| crystal | symmetry | case | theory | result |
|---|---|---|---|---|
| Cr2AlC (0001)/bcc W (111) | - | - | r²SCAN+rVV10 | work of separation (WoS) 4.94 J m⁻²; shortest interfacial contact distance 2.22 angstrom; contact potential 0.37 eV |
| Sc3Ru2Ge3 | Cmcm | - | DFT-r2SCAN | E_f -0.81 eV atom⁻¹ |
| SrCa2MgPd | P4/mmm | - | DFT-r2SCAN | log-log slope of magnetic moment versus volume -0.50; bulk modulus of elasticity 29.1 GPa |
| CaPbMnCl6 | P-31c | - | DFT-HSE06 | calculated lowest direct bandgap 4.71 eV; calculated electronic band gap E_g with SOC included 3.82 eV |
| Bi3InS6 | R3m | - | r²SCAN+rVV10 and r²SCAN | mean LO phonon frequency ω_LO 28 meV |
| As2O2Cl6 | P21/c | - | r²SCAN+rVV10 shifted to the HSE06 gap | index of refraction at 589 nm along a principal axis tilted 16° from a 1.84; refractive index n along [010] at λ = 589 nm 1.86; refractive index (589 nm, 38° from c) 1.91 |
| ScMgGe | Pnma | - | DFT-r2SCAN | saturation magnetization 0.087 T; P(E_F) 11 % |
| Rb3MnSc2Se6 | C2/m | - | r²SCAN+rVV10 | average volume per atom 26.6 Å^3/atom |
| Mg2Sn2AsP3 | C2 | - | r²SCAN+rVV10 | u_rms(As) along a at 298 K 0.106 angstrom; square root of the b-axis mean-square displacement of As at 298 K 0.100 angstrom; 298 K rms displacement ⟨u_c²⟩^(1/2) of arsenic atoms 0.104 angstrom; u_rms(P) along a at 298 K 0.101 angstrom; square root of the b-axis mean-square displacement of P at 298 K 0.101 angstrom; 298 K rms displacement ⟨u_c²⟩^(1/2) of phosphorus atoms 0.101 angstrom |
| SrGeP2O8 | C2/c | Sb_P defect, 1 of 8 replaced | DFT-HSE06 | a-axis length 16.52 angstrom; unit cell dimension b 5.141 angstrom; c-axis length 7.992 angstrom; avg. dopant–NN distance (4 neighbors) 1.848 angstrom; relative change in volume per atom 2.379 % |
| TaFeAs | Pnma | - | DFT-r2SCAN | G-modulus 83 GPa |
| Ta(110) on Mo2N(001) (anti-anatase structure) | - | - | r²SCAN+rVV10 | interfacial distance 1.37 angstrom |